Simulation summary

compound; space group; functional; remark; Pugh's ratio B/G; vl [km/s]; transverse wave speed cT [km/s]; Debye-averaged speed of sound [km/s]; θD [K]; κL,min [W m-1 K-1]
Ta3CSb; Cmcm; r²SCAN; metallic, and in good metals electrons carry most of the heat; 2.36; 4.52; 2.35; 2.63; 310; 0.80
Y6As2P3Se; C2/m, #12; r²SCAN; metallic, and in good metals electrons carry most of the heat; 1.42; 5.81; 3.51; 3.88; 402; 0.87